Calculated properties

We ran r2SCAN on Zn2CuMg3 (#63) and found that its partial DOS of Cu 3d states at EF per eV and Cu atom is 0.053 and its partial DOS of Zn 3d states at EF per eV and Zn atom is 0.005.
When ScNdSb (#139) is calculated with r²SCAN+rVV10, the partial DOS of Nd 5d states at EF per eV and Nd atom is 0.90, the partial DOS of Sc 3d states at EF per eV and Sc atom is 1.43, the partial DOS of Sb 5s states at EF per eV and Sb atom is 0.008 and the partial DOS of Sb 5p states at EF per eV and Sb atom is 0.087.
When Zn5Ni6Ti (#10) is calculated with r2SCAN, the partial DOS of Ti 3d states at EF per eV and Ti atom is 0.87, the partial DOS of Ni 3d states at EF per eV and Ni atom is 0.35 and the partial DOS of Zn 3d states at EF per eV and Zn atom is 0.009.
We ran r2SCAN on CuRuNi2 (#123) and found that its partial DOS of Ni 3d states at EF per eV and Ni atom is 0.81, its partial DOS of Ru 4d states at EF per eV and Ru atom is 1.22 and its partial DOS of Cu 3d states at EF per eV and Cu atom is 0.15.
We ran r2SCAN on Ga2Mn3VC2 (#156) and found that its partial DOS of V 3d states at EF per eV and V atom is 0.45, its partial DOS of Mn 3d states at EF per eV and Mn atom is 0.43, its partial DOS of Ga 4s states at EF per eV and Ga atom is 0.006, its partial DOS of Ga 4p states at EF per eV and Ga atom is 0.088 and its partial DOS of C 2p states at EF per eV and C atom is 0.022.
We ran r2SCAN on AlZn2Au4Cu (#166) and found that its partial DOS of Cu 3d states at EF per eV and Cu atom is 0.091, its partial DOS of Au 5d states at EF per eV and Au atom is 0.065, its partial DOS of Zn 3d states at EF per eV and Zn atom is 0.006 and its partial DOS of Al 3p states at EF per eV and Al atom is 0.33.
We ran r2SCAN on NbO2 (niobium(IV) oxide) (#13) and found that its partial DOS of Nb 4d states at EF per eV and Nb atom is 0.47 and its partial DOS of O 2p states at EF per eV and O atom is 0.032.
When Fe8As (I4/mmm) is calculated with r2SCAN, the partial DOS of Fe 3d states at EF per eV and Fe atom is 0.55, the partial DOS of As 4s states at EF per eV and As atom is 0.038 and the partial DOS of As 4p states at EF per eV and As atom is 0.26.
We ran r2SCAN on InAu7Ba2 (#115) and found that its partial DOS of Ba 5d states at EF per eV and Ba atom is 0.42, its partial DOS of Au 5d states at EF per eV and Au atom is 0.090, its partial DOS of In 5s states at EF per eV and In atom is 0.096 and its partial DOS of In 5p states at EF per eV and In atom is 0.74.
We ran r²SCAN+U on Ta2PuRb2O7 (#139) and found that its partial DOS of Pu 6d states at EF per eV and Pu atom is 0.039, its partial DOS of Pu 5f states at EF per eV and Pu atom is 3.22, its partial DOS of Ta 5d states at EF per eV and Ta atom is 0.32 and its partial DOS of O 2p states at EF per eV and O atom is 0.024.
When CdRh2Sr2 (#71) is calculated with r2SCAN, the partial DOS of Sr 4d states at EF per eV and Sr atom is 0.26, the partial DOS of Rh 4d states at EF per eV and Rh atom is 0.85 and the partial DOS of Cd 4d states at EF per eV and Cd atom is 0.025.
When Sc3Ir2Ga3 (P-62m) is calculated with r2SCAN, the partial DOS of Sc 3d states at EF per eV and Sc atom is 0.43, the partial DOS of Ir 5d states at EF per eV and Ir atom is 0.37, the partial DOS of Ga 4s states at EF per eV and Ga atom is 0.027 and the partial DOS of Ga 4p states at EF per eV and Ga atom is 0.46.